Calculations on calcium ferrite-type CaAl₂O₄ with DFT (r2SCAN) (remark: without LO-TO splitting) yield a highest phonon wavenumber at q = 0 (without LO–TO splitting) of 794 1/cm. Calculations on Sr5CaAg4Hg2 [C2/m] with DFT (r2SCAN) (remark: without LO-TO splitting) yield a highest phonon wavenumber at q = 0 (without LO–TO splitting) of 151 1/cm. With DFT (r2SCAN), we obtain for AgCuGeSe₃ [Cc] (remark: without LO-TO splitting) a highest phonon wavenumber at q = 0 (without LO–TO splitting) of 280 1/cm. Calculations on Nb₂AlC MAX phase [P6₃/mmc] with r²SCAN-L (remark: without LO-TO splitting) yield a highest phonon wavenumber at q = 0 (without LO–TO splitting) of 621 1/cm. With PET-OMAD-S (machine-learned potential), we obtain for BeGaAlSe4 [I-4] (+1.6% biaxial strain in the (001) plane, other dimensions held) (remark: without LO-TO splitting) a highest phonon wavenumber at q = 0 (without LO–TO splitting) of 477 1/cm. Calculations on Nd₄Si₃S₁₂ [R3c] with DFT (r2SCAN) (remark: without LO-TO splitting) yield a highest phonon wavenumber at q = 0 (without LO–TO splitting) of 560 1/cm. With DFT (r2SCAN), we obtain for Na₄TeO₅ [P1̄] (remark: without LO-TO splitting) a highest phonon wavenumber at q = 0 (without LO–TO splitting) of 685 1/cm. With DFT (PBEsol), we obtain for Al₃PAsSb [C222₁] (at 1.5 GPa) (remark: without LO-TO splitting) a highest phonon wavenumber at q = 0 (without LO–TO splitting) of 427 1/cm. With GAM, we obtain for In₅AlP₄Sb₂ [P3m1] (remark: without LO-TO splitting) a highest phonon wavenumber at q = 0 (without LO–TO splitting) of 409 1/cm. With rVV10, we obtain for Zr3S2Se4 [P-3m1] (-2% biaxial strain in the (0001) plane) (remark: without LO-TO splitting) a highest phonon wavenumber at q = 0 (without LO–TO splitting) of 321 1/cm. With DFT-LDA, we obtain for SnMgSe₂ [P6₃mc] (remark: without LO-TO splitting) a highest phonon wavenumber at q = 0 (without LO–TO splitting) of 316 1/cm. Calculations on BaGeSi₃O₉ [P6̄c2] with DFT (r2SCAN) (remark: without LO-TO splitting) yield a highest phonon wavenumber at q = 0 (without LO–TO splitting) of 1149 1/cm. With HSE06+D3, we obtain for ordered Sr₀.₅Ca₀.₅I₂ [P2/m] (+2% biaxial strain in the (100) plane) (remark: without LO-TO splitting) a highest phonon wavenumber at q = 0 (without LO–TO splitting) of 182 1/cm. With DFT (r2SCAN), we obtain for RhPdCuAl [F4̄3m] (remark: without LO-TO splitting) a highest phonon wavenumber at q = 0 (without LO–TO splitting) of 286 1/cm. Calculations on ZrNi₂Si₂ [I4/mmm] (at 7.5 GPa) with DFT (PBEsol) (remark: without LO-TO splitting) yield a highest phonon wavenumber at q = 0 (without LO–TO splitting) of 535 1/cm. With PET-OMat-S+D3(BJ) (machine-learned potential), we obtain for Li₂AcAlSe₃S [Cm] (remark: without LO-TO splitting) a highest phonon wavenumber at q = 0 (without LO–TO splitting) of 436 1/cm. With Stillinger-Weber (force field), we obtain for ordered Cd₀.₂₅Hg₀.₇₅Se₀.₅Te₀.₅ [Cmm2] (remark: without LO-TO splitting) a highest phonon wavenumber at q = 0 (without LO–TO splitting) of 223 1/cm. Calculations on GaBP2 [P3m1] (+1.5% biaxial strain in the (0001) plane) with PET-OMAD-S+D3(BJ) (machine-learned potential) (remark: without LO-TO splitting) yield a highest phonon wavenumber at q = 0 (without LO–TO splitting) of 728 1/cm. With DFT (r2SCAN), we obtain for NbVO₅ [Pnma] (remark: has imaginary modes; without LO-TO splitting) a highest phonon wavenumber at q = 0 (without LO–TO splitting) of 1046 1/cm. With DFT (r2SCAN), we obtain for MgScCu2 [Fm-3m] (+1% biaxial strain in the (111) plane) (remark: without LO-TO splitting) a highest phonon wavenumber at q = 0 (without LO–TO splitting) of 279 1/cm. With DFT (r2SCAN), we obtain for InAl3P4 [P3m1] (+6.75% shear strain between [0001] and [1-100]) (remark: without LO-TO splitting) a highest phonon wavenumber at q = 0 (without LO–TO splitting) of 460 1/cm. Calculations on Pd(AsF₆)₂ [P1̄] with r²SCAN+rVV10 (remark: without LO-TO splitting) yield a highest phonon wavenumber at q = 0 (without LO–TO splitting) of 767 1/cm. With PET-OMat-S (machine-learned potential), we obtain for ordered In₀.₅Ga₀.₃₇₅Al₀.₁₂₅P [P4̄m2] (remark: without LO-TO splitting) a highest phonon wavenumber at q = 0 (without LO–TO splitting) of 421 1/cm. Calculations on Sc₂O₂S [P3̄m1] with N12 (remark: without LO-TO splitting) yield a highest phonon wavenumber at q = 0 (without LO–TO splitting) of 498 1/cm. Calculations on Ag8Ge [I4/mmm] with DFT (PBEsol) (remark: without LO-TO splitting) yield a highest phonon wavenumber at q = 0 (without LO–TO splitting) of 152 1/cm. Calculations on CaAl₄O₇ [Pmn2₁] with DFT (r2SCAN) (remark: without LO-TO splitting) yield a highest phonon wavenumber at q = 0 (without LO–TO splitting) of 969 1/cm. Calculations on Cd₂SnAs₄ [Pnma] with r²SCAN+rVV10 (remark: without LO-TO splitting) yield a highest phonon wavenumber at q = 0 (without LO–TO splitting) of 262 1/cm. Calculations on Hf₂AlN [Immm] with SevenNet-l3i5 (machine-learned potential) (remark: without LO-TO splitting) yield a highest phonon wavenumber at q = 0 (without LO–TO splitting) of 565 1/cm. With DFT (r2SCAN), we obtain for CaSnO3 [R-3] (-2% biaxial strain in the (0001) plane) (remark: without LO-TO splitting) a highest phonon wavenumber at q = 0 (without LO–TO splitting) of 644 1/cm. Calculations on BaIrGe [P4/nmm] (+1.5% biaxial strain in the (001) plane) with hybrid DFT (HSE06) (remark: doubtful: it relaxed to a cell whose proportions differ from the given one's by over 8%; without LO-TO splitting) yield a highest phonon wavenumber at q = 0 (without LO–TO splitting) of 234 1/cm. With DFT (r2SCAN), we obtain for TiTaV₂Ge₂ [P4mm] (remark: without LO-TO splitting) a highest phonon wavenumber at q = 0 (without LO–TO splitting) of 328 1/cm. Calculations on LiLa₂AuO₂Se₂ [P4̄m2] with MACE-MPA-0 (machine-learned potential) (remark: without LO-TO splitting) yield a highest phonon wavenumber at q = 0 (without LO–TO splitting) of 432 1/cm.